First-principles data

Ga2ScY2 in C2/m
functional: r2SCAN meta-GGA
occupation n_4p per Ga atom: 2.6
occupied Ga 4p band center relative to the Fermi level: -1.63 eV

NaEu(C2O4)(SO3)·3H2O in P-1
functional: PBEsol+U
largest ω_LO among the polar modes: 3544 cm^-1